Simulation summary

P-6m2 WN(10-10) on P-4m2 AlInAs2(112) [zincblende (110)] / r2SCAN+rVV10 with HSE06 band edges (remark: this method failed a lab check: a barrier's change between two metals on one substrate) / Φ_Bn: 0.65 eV / Φ_Bp: 0.75 eV
hexagonal Co(10-11)/hexagonal Si3N4(10-10) interface / r2SCAN+rVV10 with HSE06 band edges (remark: this method failed a lab check: a barrier's change between two metals on one substrate) / Φ_Bn: 3.60 eV / Φ_Bp: 2.19 eV
orthorhombic NbB(010)/hexagonal CdS(10-10) interface / r2SCAN+rVV10 with HSE06 band edges (remark: this method failed a lab check: a barrier's change between two metals on one substrate) / Φ_Bn: -0.19 eV / Φ_Bp: 2.38 eV
NbS2/single-layer TiS3 junction / r2SCAN+rVV10 with HSE06 band edges (remark: this method failed a lab check: a barrier's change between two contacts, against spectra) / Φ_Bn: 0.943 eV / Φ_Bp: 0.172 eV
Pd(111) on AlN(11−20) (wurtzite structure) / r2SCAN+rVV10 with HSE06 band edges / Φ_Bn: 3.44 eV
monolayer antimonene on V(100) / r2SCAN+rVV10 with HSE06 band edges (remark: the sheet didn't stay whole; this method failed a lab check: a barrier's change between two contacts, against spectra) / Φ_Bn: 1.168 eV / Φ_Bp: 0.302 eV
CrB deposited on AlN(000-1) / r2SCAN with HSE06 band edges (remark: this method failed its lab check) / Φ_Bn: 2.23 eV / Φ_Bp: 3.38 eV
face-centered cubic Pt(111)/antifluorite K2Te(111) interface / r2SCAN+rVV10 with HSE06 band edges (remark: this method failed a lab check: a barrier's change between two metals on one substrate) / Φ_Bn: 0.644 eV / Φ_Bp: 2.14 eV
Ni2In on O-terminated diamond(111) / r2SCAN with HSE06 band edges (remark: this method failed its lab check) / Φ_Bn: 4.03 eV / Φ_Bp: 1.27 eV
Fm-3m Co(110) on I-42m NiSi3P4(100) / r2SCAN+rVV10 with HSE06 band edges (remark: this method failed a lab check: a barrier's change between two metals on one substrate) / Φ_Bn: 0.64 eV / Φ_Bp: 0.28 eV
IrGe deposited on CdSe(0001) / r2SCAN with HSE06 band edges (remark: this method failed a lab check: a barrier's change between two contacts on one III–V crystal; this method failed a lab check: a barrier's change between two nitrides or other such compounds on Si or Ge) / Φ_Bn: -0.18 eV / Φ_Bp: 1.59 eV
TiGe2 deposited on InAs(001) / r2SCAN with HSE06 band edges (remark: this method failed a lab check: a barrier's change between two contacts on one III–V crystal; this method failed a lab check: a barrier's change between two nitrides or other such compounds on Si or Ge) / Φ_Bn: -0.55 eV / Φ_Bp: 0.80 eV
Sc(0001)/single-layer SnS junction / r2SCAN+rVV10 with HSE06 band edges (remark: the sheet didn't stay whole; this method failed a lab check: a barrier's change between two contacts, against spectra) / Φ_Bn: 0.942 eV / Φ_Bp: 1.196 eV
hexagonal Pr(0001)/rhombohedral AlF3(10-11) interface / r2SCAN+rVV10 with HSE06 band edges (remark: this method failed a lab check: a barrier's change between two metals on one substrate; 4f levels left out) / Φ_Bn: 2.41 eV / Φ_Bp: 8.33 eV
Cd(0001) on LiF(110) (rock salt structure) / r2SCAN+rVV10 with HSE06 band edges / Φ_Bn: 5.62 eV
Nb5Te4 deposited on CdZnTe2(110) / r2SCAN with HSE06 band edges (remark: this method failed its lab check) / Φ_Bn: 0.78 eV / Φ_Bp: 0.69 eV
ZrPd3 deposited on Si(001) / r2SCAN with HSE06 band edges (remark: this method failed its lab check) / Φ_Bn: 0.53 eV / Φ_Bp: 0.59 eV
AuAl2 deposited on GaP(001) / r2SCAN with HSE06 band edges (remark: this method failed a lab check: a barrier's change between two contacts on one III–V crystal; this method failed a lab check: a barrier's change between two nitrides or other such compounds on Si or Ge) / Φ_Bn: 1.20 eV / Φ_Bp: 1.04 eV
α-Co2Si(100)/tetragonal AgYTe2(001) interface / r2SCAN+rVV10 with HSE06 band edges (remark: this method failed a lab check: a barrier's change between two metals on one substrate) / Φ_Bn: 0.66 eV / Φ_Bp: 0.78 eV
a-Be0.8Ti0.2O1.03N0.11 gate dielectric on GaN / r2SCAN with hybrid band edges (remark: a learned potential made the glass; this method failed a lab check: barrier for electrons) / electron injection barrier: 1.316 eV
Mg deposited on AlN(000-1) / r2SCAN with HSE06 band edges (remark: this method failed its lab check) / Φ_Bn: 1.34 eV / Φ_Bp: 4.27 eV; vs measured: Mg on AlN: Schottky barrier for electrons = 1.64 eV (film, counter-electrode)
cubic HfRu(100)/tetragonal AgLaOS(001) interface / r2SCAN+rVV10 with HSE06 band edges (remark: this method failed a lab check: a barrier's change between two metals on one substrate) / Φ_Bn: -0.01 eV / Φ_Bp: 2.40 eV
hexagonal TiSe(10-10)/trigonal HfSe2(0001) interface / r2SCAN+rVV10 with HSE06 band edges (remark: this method failed a lab check: a barrier's change between two metals on one substrate) / Φ_Bn: 0.21 eV / Φ_Bp: 0.78 eV
Zr2Cu deposited on GaAs(001) / r2SCAN with HSE06 band edges (remark: this method failed its lab check) / Φ_Bn: 0.43 eV / Φ_Bp: 0.79 eV